{"formula": "Zn₂Li₂RbCsO₄", "sg": "C222", "xc": "DFT-PBEsol", "cell volume V [Å³]": 287.2, "number of atoms in the cell": 20}
{"formula": "cesium zinc gallium selenide CsZn₂GaSe₄", "sg": "I222", "xc": "TM", "unit cell volume (Z = 2) [Å³]": 469.7}
{"formula": "ZrIrCuIn", "sg": "F-43m", "xc": "WC", "conventional cell volume [Å³]": 267.0, "number of atoms in the cell": 16}
{"formula": "Ba-Ag compound BaAg₅", "sg": "F4̄3m", "xc": "vdW-DF", "conventional cell volume (24 atoms) [Å³]": 584.7}
{"formula": "Na5Ag2Cl7", "sg": "I4/mmm", "xc": "r2SCAN+rVV10", "cell volume V (Z = 2) [Å³]": 596.1}
{"formula": "strontium iron germanide SrFe₂Ge₂", "sg": "C2/m", "xc": "DFT (r2SCAN)", "cell volume [Å³]": 186.6, "number of formula units Z": 2}
{"formula": "TaMnGa6", "sg": "P4/mmm", "xc": "DFT (r2SCAN)", "cell volume [Å³]": 122.8, "number of formula units Z": 1}
{"formula": "GaTlPAs", "sg": "R3m", "xc": "PET-OMAD-S (machine-learned potential)", "unit cell volume (hexagonal axes, 12 atoms) [Å³]": 298.8}